Computed values

[r2SCAN] Mn4Zn2CN in P-3m1: volume of the conventional unit cell = 92.64 Å³, number of atoms in the cell = 8